Q: What does DFT-PBEsol give for ordered AlAs0.625Sb0.375 (space group #160)?
A: The transverse speed of sound in a polycrystal is 2.954 km/s and the elastic Debye temperature is 334.2 K.

Task: estimate the PET-OMat-S (machine-learned potential) result for Fe2CoNi5 (space group Cmmm).
Answer: transverse speed of sound in a polycrystal 3.301 km/s and elastic Debye temperature 491.7 K

Q: What does DFT-PBEsol give for Zn3SbI3 (space group Pm)?
A: The transverse speed of sound in a polycrystal is 1.483 km/s and the elastic Debye temperature is 152.9 K.

Task: estimate the SevenNet-0+D3(BJ) (machine-learned potential) result for Ag2AlInSeS3 (space group #1).
Answer: transverse speed of sound in a polycrystal 1.689 km/s and elastic Debye temperature 198.8 K

Q: What does PET-MAD-S 1.6 (machine-learned potential) give for Au2SnBi (space group #8)?
A: The transverse speed of sound in a polycrystal is 1.171 km/s and the elastic Debye temperature is 136.3 K.

Q: What does DFT-PBEsol give for CsRbAgSb (space group #11)?
A: The transverse speed of sound in a polycrystal is 1.219 km/s and the elastic Debye temperature is 120.4 K.

Q: What does DFT-PBEsol give for ordered Ge0.2Si0.8 (space group #74)?
A: The transverse speed of sound in a polycrystal is 4.467 km/s and the elastic Debye temperature is 537.6 K.

Q: What does DFT (r2SCAN) give for Ta4TiV3Fe4 (space group P2/m)?
A: The transverse speed of sound in a polycrystal is 2.780 km/s and the elastic Debye temperature is 386.4 K.

Task: estimate the DFT-PBEsol result for ordered Ga0.625Al0.375P (space group #156).
Answer: transverse speed of sound in a polycrystal 3.748 km/s and elastic Debye temperature 455.1 K

Q: What does DFT (r2SCAN) give for KAuCdTe2 (space group #13)?
A: The transverse speed of sound in a polycrystal is 0.958 km/s and the elastic Debye temperature is 98.19 K.

Q: What does DFT-PBEsol give for Nb2Mn4GeSi (space group #123)?
A: The transverse speed of sound in a polycrystal is 3.438 km/s and the elastic Debye temperature is 491.2 K.

Q: What does DFT (r2SCAN) give for FeGa2 (space group #225) (remark: not the ground state; doubtful)?
A: The transverse speed of sound in a polycrystal is 2.491 km/s and the elastic Debye temperature is 338.9 K.

Task: estimate the MACE-MPA-0 (machine-learned potential) result for CoAlGe (space group Imma).
Answer: transverse speed of sound in a polycrystal 2.516 km/s and elastic Debye temperature 343.3 K